DFT results

Ag2InAlSe4 (I-4, no. 82) | r2SCAN+rVV10, harmonic | softest cell-doubling zone-boundary phonon in r2SCAN (imaginary frequencies given as negative): 21 cm⁻¹ | r2SCAN wavenumber of the highest optical mode at Γ excluding the non-analytical term: 353 cm⁻¹ | min. optical phonon freq. at Γ (DFT-r2SCAN, neg. if imag.): 20 cm⁻¹ | avg. phonon freq. (DFT, r2SCAN): 147 cm⁻¹ | zero-point energy (r2SCAN): 27.4 meV per atom | band-edge frequency ratio f_upper/f_lower of the first phononic bandgap calculated with r2SCAN (1 if no gap exists): 1.13